Calculated properties

Q: What does r2SCAN+rVV10 give for Na(100) deposited on Ba₂In₂O₅(100)?
A: The shortest distance across is 2.18 Å.

Task: estimate the DFT (r2SCAN) result for rhombohedral LiErS₂ (space group R-3m, #166).
Answer: quadrupole coupling size (S) 0.458 MHz and highest NQR line (S) 0.229 MHz

Task: estimate the r2SCAN+rVV10 result for rhombohedral Cs₄BeSb₂ (space group R-3m, #166).
Answer: electrons per atom (filled shells, Cs 5p) 6.0, band centre from the valence band top (filled shells, Cs 5p) -9.49 eV, electrons per atom (filled shells, Sb 5s) 1.6, band centre from the valence band top (filled shells, Sb 5s) -7.71 eV, electrons per atom (filled shells, Sb 5p) 4.4 and band centre from the valence band top (filled shells, Sb 5p) -0.75 eV

Task: estimate the r2SCAN+U result for monoclinic CuMg₄Ni₃O₈ (space group C2/m, #12).
Answer: largest atomic moment 1.70 μB, magnetisation 0.55 T and lead of parallel spins over the best other order 2 meV per magnetic atom

Q: What does rVV10 give for rhombohedral zirconium(IV) selenide (space group R-3m, #166) (using the ZrS₂ cell parameters)?
A: The density of states within about 0.2 eV of the Fermi level is 0.124 states/eV per atom.

Task: estimate the DFT (r2SCAN) result for bct triiron boride.
Answer: shear modulus 95 GPa and Young's modulus 246 GPa
Measurements on Fe3B (amorphous) find a Young's modulus of 175.5 GPa (293 K).

Q: What does DFT (r2SCAN) give for the (001) surface of CdTi2O5 (space group Cmcm)?
A: The surface ionization energy is 6.69 eV.

Q: What does r2SCAN+rVV10 with HSE06 band edges give for Rh(001) bonded to SnO2-ended BaSnO₃(001)?
A: The electron barrier is 0.53 eV.

Task: estimate the DFT (r2SCAN) result for PdPt3Au (space group C2/m).
Answer: nearest neighbours (Pt–Pt) 2.70 Å, nearest neighbours (Pd–Pt) 2.72 Å and nearest neighbours (Au–Au) 2.75 Å

Q: What does DFT (r2SCAN) give for tetragonal MnPd₆Sn (space group P4/mmm, #123)?
A: The net moment is 0.59 μB/atom.

Task: estimate the DFT (r2SCAN) result for NbPdS2 (space group P63/mmc).
Answer: states at the Fermi level 0.45 per eV per atom

Task: estimate the DFT (r2SCAN) result for cubic TiRuAl₂ (space group F-43m, #216).
Answer: volume 14.3 Å³/atom

Q: What does r2SCAN+U give for triclinic AgMnO₃ (space group P-1, #2)?
A: The bulk modulus is 147 GPa.

Q: What does r2SCAN + SOC give for holes in C8HCsN4O2 (space group P-1)?
A: The Seebeck coefficient at 900 K (doping 1e+18 per cm³) is 763 μV/K, the Seebeck coefficient at 900 K (doping 1e+19 per cm³) is 565 μV/K, the Seebeck coefficient at 900 K (doping 1e+20 per cm³) is 366 μV/K and the Seebeck coefficient at 900 K (doping 1e+21 per cm³) is 164 μV/K.

Task: estimate the PET-MAD-S 1.6+D3(BJ) (machine-learned potential) result for rhombohedral Al₂PSb (space group R3m, #160).
Answer: volume 24.4 Å³/atom

Task: estimate the DFT (r2SCAN) result for rhombohedral Bi₁₃O₂₀ (space group R3, #146).
Answer: bulk modulus 53 GPa

Task: estimate the r2SCAN+rVV10 with HSE06 band edges result for Fd-3m Ge(111) on P-3m1 CaZn2As2(0001).
Answer: valence offset (film less substrate) 0.05 eV and conduction offset (film less substrate) -0.50 eV

Task: estimate the DFT (r2SCAN) result for trigonal KLiHfF₆ (space group P-31c, #163).
Answer: hole mass (in the ab plane) 32 m_e

Task: estimate the DFT (r2SCAN) result for hexagonal Ca₃IrN₃ (space group P6₃/m, #176).
Answer: colour CIELAB (L*) 53, colour CIELAB (a*) -4, colour CIELAB (b*) 2 and colour CIELAB (C*) 4

Task: estimate the r2SCAN with HSE06's shift result for a-SnGaHfOx (Sn:Ga:Hf = 76:16:8) (remark: a learned potential made the glass).
Answer: refractive index at 633 nm 2.074

Task: estimate the hybrid DFT (HSE06) result for orthorhombic YInN₂ (space group Pna2₁, #33).
Answer: calculated band gap 2.54 eV

Q: What does DFT (r2SCAN) give for trigonal Ba₂Mg₁₂Sn₇ (space group P-3, #147)?
A: The gap slope with pressure is -10.8 meV/GPa, the calculated gap slope with log volume is 0.46 eV, the calculated least direct gap slope with log volume is 0.35 eV and the hydrostatic bulk modulus is 43.1 GPa.

Task: estimate the r2SCAN+rVV10 result for monoclinic LaYb₃S₆ (space group P2₁/m, #11).
Answer: states at the Fermi level 0.47 per eV per atom

Task: estimate the DFT (PBEsol) result for green phase Gd-211.
Answer: calculated least direct gap 0.78 eV